Simulation summary

According to r2SCAN, a-Co0.73Fe0.15B0.12 (remark: a learned potential made the glass) has a dens. of 8.35 g/cm^3. At the r2SCAN level, Sr2GaSbS5 [Cmc21] shows a mass per unit volume of 4.02 g/cm^3. At the r2SCAN+U level, Mn2HF3 [P42/m] shows a mass per unit volume of 3.77 g/cm^3 and a formation energy with respect to competing phases of 26 meV per atom. At the r2SCAN level, SrHfF6 [Cmme] shows a mass per unit volume of 5.79 g/cm^3. At the r2SCAN+rVV10 level, amorphous Si85Al15 oxide (remark: a learned potential made the glass) shows a mass density ρm of 2.341 g/cm^3, a Young's modulus E of 73.490 GPa, a mean number of nearest neighbours around a cation of 4.020, a mean bond length of 1.636 angstrom and an energy of formation of -2.975 eV/atom. According to r2SCAN, Sr3BN3 [P4/mmm] has a mass per unit volume of 4.27 g/cm^3, a formation energy with respect to competing phases of -38 meV per atom and an E_coh of 4.82 eV/atom. According to r2SCAN+rVV10, K2TiSb2S6 [P-3] has a mass per unit volume of 3.32 g/cm^3, a formation energy with respect to competing phases of 21 meV per atom and an E_coh of 3.83 eV/atom. At the r2SCAN+rVV10 level, amorphous Si51Sr30Zr19 oxynitride with 19% N (remark: a learned potential made the glass) shows a dens. of 3.76 g/cm^3. According to r2SCAN+U, Mn5Fe4O12 [P-1] has a mass per unit volume of 4.90 g/cm^3 and a formation energy with respect to competing phases of 8 meV per atom. According to r2SCAN+rVV10, amorphous Hf77Al23 oxynitride with 8% N (remark: a learned potential made the glass) has a mass density ρm of 8.448 g/cm^3, a Young's modulus E of 153.124 GPa, a mean number of nearest neighbours around a cation of 5.944, a mean bond length of 2.061 angstrom and an energy of formation of -3.438 eV/atom. At the r2SCAN level, Ag3ZrO6 [R-3] shows a mass per unit volume of 6.48 g/cm^3, a formation energy with respect to competing phases of 226 meV per atom, an E_coh of 4.11 eV/atom and an electronic DOS g(EF) of 0.44 per eV per atom. At the r2SCAN+rVV10 level, BaIn2SnTe4 [P-421c] shows a mass per unit volume of 6.12 g/cm^3, a formation energy with respect to competing phases of 148 meV per atom, an E_coh of 3.32 eV/atom and an electronic DOS g(EF) of 0.23 per eV per atom. At the r2SCAN level, La5Ge3S [P63/mcm] shows a mass per unit volume of 6.12 g/cm^3. At the HSE06 level, SrPdCl6 [R-3] shows a mass per unit volume of 3.188 g/cm^3, an average nearest-neighbor distance of 2.395 angstrom, a lattice parameter along the a axis of 6.420 angstrom, a unit cell dimension c of 17.81 angstrom and an avg. 1NN shell distance (Cl site) of 2.312 angstrom. According to r2SCAN, YIr4B4 [P42/n] has a mass per unit volume of 13.1 g/cm^3. According to r2SCAN+rVV10, melt-quenched amorphous hafnium lanthanum silicon oxynitride (Hf0.56La0.27Si0.17O1.052N0.542) (remark: a learned potential made the glass) has a dens. of 7.75 g/cm^3.